At the r2SCAN meta-GGA level, Bi2AgRh2Mg5 (space group No. 127) shows a ΔE_hull of 173 meV atom⁻¹, a cohesive energy (E_coh) of 2.89 eV/atom, a DOS at the Fermi level of 0.36 per eV per atom, a bare electronic specific heat coefficient γ of 8.4 mJ/(mol K²), a crystal density of 6.94 g/cc and an E_form (SOC) of -0.190 eV/atom.
At the r2SCAN+U level, NiAs2O4 (space group No. 135) shows a constant-volume heat capacity at 50 K of 23.1 J/(mol K), a constant-volume heat capacity at 100 K of 58.8 J/(mol K), a constant-volume heat capacity at 200 K of 107.8 J/(mol K), a constant-volume heat capacity at 298 K of 134.4 J/(mol K), a constant-volume heat capacity at 600 K of 161.7 J/(mol K) and a constant-volume heat capacity at 1000 K of 170.1 J/(mol K).
At the PBEsol+DMFT level, Rh2FeNb3 (space group No. 123) shows an electronic specific heat coefficient of 21.270 mJ/(mol K²).
According to r2SCAN meta-GGA, InAgLa (space group No. 44) has a ΔE_hull of 0.0 meV atom⁻¹, a cohesive energy (E_coh) of 3.61 eV/atom, a DOS at the Fermi level of 0.48 per eV per atom, a bare electronic specific heat coefficient γ of 3.39 mJ/(mol K²) and a crystal density of 7.57 g/cc.
According to PBEsol+DMFT, ZnCoIr2 (space group No. 119) has an electronic specific heat coefficient of 9.428 mJ/(mol K²).
At the r2SCAN meta-GGA level, Zn2PdMn (space group No. 225) shows a ΔE_hull of 5 meV atom⁻¹, a cohesive energy (E_coh) of 2.92 eV/atom, a DOS at the Fermi level of 0.32 per eV per atom, a bare electronic specific heat coefficient γ of 2.96 mJ/(mol K²) and a crystal density of 8.65 g/cc.
At the r2SCAN meta-GGA level, NiCoLa2 (space group No. 11) shows a ΔE_hull of 93 meV atom⁻¹, a cohesive energy (E_coh) of 4.38 eV/atom, a DOS at the Fermi level of 0.75 per eV per atom, a bare electronic specific heat coefficient γ of 7.08 mJ/(mol K²) and a crystal density of 6.91 g/cc.
According to r2SCAN meta-GGA, SnZn3Sr2 (space group No. 69) has a ΔE_hull of 63 meV atom⁻¹, a cohesive energy (E_coh) of 2.29 eV/atom, a DOS at the Fermi level of 0.52 per eV per atom, a bare electronic specific heat coefficient γ of 7.44 mJ/(mol K²), a crystal density of 5.14 g/cc and an E_form (SOC) of -0.411 eV/atom.
At the PBEsol+DMFT level, AlAgNb4C2 (space group No. 187) shows an electronic specific heat coefficient of 10.512 mJ/(mol K²).
At the r2SCAN meta-GGA level, Al18Ta2Mg3 (space group No. 227) shows a ΔE_hull of 0.0 meV atom⁻¹, a cohesive energy (E_coh) of 3.86 eV/atom, a DOS at the Fermi level of 0.33 per eV per atom, a bare electronic specific heat coefficient γ of 17.9 mJ/(mol K²), a crystal density of 3.83 g/cc and an E_form (SOC) of -0.135 eV/atom.
According to r2SCAN meta-GGA, Sc2YAs3 (space group No. 71) has a ΔE_hull of 26 meV atom⁻¹, a cohesive energy (E_coh) of 5.11 eV/atom, a DOS at the Fermi level of 0.10 per eV per atom, a bare electronic specific heat coefficient γ of 1.38 mJ/(mol K²) and a crystal density of 5.09 g/cc.
At the r2SCAN meta-GGA level, Sn5InNi3 (space group No. 12) shows a ΔE_hull of 82 meV atom⁻¹, a cohesive energy (E_coh) of 3.71 eV/atom, a DOS at the Fermi level of 0.28 per eV per atom, a bare electronic specific heat coefficient γ of 6.03 mJ/(mol K²), a crystal density of 7.48 g/cc and an E_form (SOC) of -0.075 eV/atom.
At the r2SCAN meta-GGA level, GaCuSeS (space group No. 24) shows a lattice vibrational entropy at 50 K of 15.2 J/(mol K), a lattice vibrational entropy at 100 K of 45.2 J/(mol K), a lattice vibrational entropy at 200 K of 95.6 J/(mol K), a lattice vibrational entropy at 298 K of 130.8 J/(mol K), a lattice vibrational entropy at 600 K of 197.6 J/(mol K) and a lattice vibrational entropy at 1000 K of 248.0 J/(mol K).
At the r2SCAN+rVV10 level, melt-quenched amorphous SiO2–MgO–P2O5 (86.6 mol% SiO2, 10.3 mol% MgO, 3.1 mol% P2O5) (remark: a learned potential made the glass) shows a vibrational contribution to the entropy at room temperature of 1.71 k_B per atom and a zero-point energy of 103 meV atom⁻¹.
At the r2SCAN meta-GGA level, IrRu2V (space group No. 1) shows a ΔE_hull of 6 meV atom⁻¹, a cohesive energy (E_coh) of 6.41 eV/atom, a DOS at the Fermi level of 0.66 per eV per atom, a bare electronic specific heat coefficient γ of 6.20 mJ/(mol K²), a crystal density of 13.64 g/cc and an E_form (SOC) of -0.311 eV/atom.
According to r2SCAN meta-GGA, Ag4LaCa2Sr (space group No. 166) has a ΔE_hull of 28 meV atom⁻¹, a cohesive energy (E_coh) of 2.94 eV/atom, a DOS at the Fermi level of 0.65 per eV per atom, a bare electronic specific heat coefficient γ of 12.24 mJ/(mol K²) and a crystal density of 5.71 g/cc.
According to r2SCAN meta-GGA, Zn3LiRb4F12 (space group No. 229) has a ΔE_hull of 0.0 meV atom⁻¹, a cohesive energy (E_coh) of 3.73 eV/atom, a DOS at the Fermi level of 0.30 per eV per atom, a bare electronic specific heat coefficient γ of 14.0 mJ/(mol K²) and a crystal density of 4.66 g/cc.
At the r2SCAN+rVV10 level, Fe2NiTe2 (space group No. 72) shows a ΔE_hull of 62 meV atom⁻¹, a cohesive energy (E_coh) of 4.04 eV/atom, a DOS at the Fermi level of 0.08 per eV per atom, a bare electronic specific heat coefficient γ of 0.95 mJ/(mol K²), a crystal density of 7.00 g/cc and an E_form (SOC) of -0.081 eV/atom.
According to r2SCAN meta-GGA, Ni3In7:Cu,Sb (1 Cu_Ni per 6 Ni sites, 1 Sb_In per 14 In sites) has a (V_compound − V_elements)/V_elements of -9.94 %, a formation enthalpy of -0.1464 eV/atom and a signed distance to the convex hull of competing phases (negative if stable) of 0.0330 eV/atom.
At the r2SCAN meta-GGA level, Pt6Y2Ge (space group No. 164) shows a ΔE_hull of 0.0 meV atom⁻¹, a cohesive energy (E_coh) of 6.18 eV/atom, a DOS at the Fermi level of 0.34 per eV per atom, a bare electronic specific heat coefficient γ of 7.11 mJ/(mol K²), a crystal density of 14.64 g/cc and an E_form (SOC) of -1.003 eV/atom.
At the r2SCAN meta-GGA level, IrSrBa2O6 (space group No. 12) shows a lattice vibrational entropy at 50 K of 34 J/(mol K), a lattice vibrational entropy at 100 K of 94 J/(mol K), a lattice vibrational entropy at 200 K of 195 J/(mol K), a lattice vibrational entropy at 298 K of 272 J/(mol K), a lattice vibrational entropy at 600 K of 428 J/(mol K) and a lattice vibrational entropy at 1000 K of 551 J/(mol K).
At the r2SCAN+rVV10 level, melt-quenched amorphous Ge10Te77Se13 (at.%) (remark: a learned potential made the glass) shows a vibrational contribution to the entropy at room temperature of 5.95 k_B per atom and a zero-point energy of 18.7 meV atom⁻¹.
According to PBEsol+DMFT, AlCo2 (space group No. 194) has an electronic specific heat coefficient of 26.589 mJ/(mol K²).
At the PBEsol+DMFT level, CuNiSr2As2 (space group No. 187) (lattice fixed to that of Sr2NiCuP2) shows an electronic specific heat coefficient of 4.404 mJ/(mol K²).